monoclinic InGa₂Te₃ in C2/m, monoclinic, In vacancy
functional: r2SCAN+rVV10 with HSE06 band edges
remark: further charges may be stable
emission FWHM at 300 K for hole capture in charge state -3: 0.31 eV

GdSbO4 in P21/c
functional: DFT-r2SCAN
hole eff. mass (b direction): 6.2 m₀
mh* (8° from c*): 16 m₀
effective mass of holes at 8° to the a-axis: 22 m₀